First-principles data

When ordered Pd2Si0.5Ge0.5 [P-6m2, #187] is calculated with RPBE, the cell volume V (6 atoms) is 91.42 Å³ and the volume per atom is 15.24 Å³.
When Rb2Lu2Ti3O10 [Pbca, #61] is calculated with DFT-r2SCAN, the cell volume V is 885.4 Å³ and the number of atoms in the cell is 68.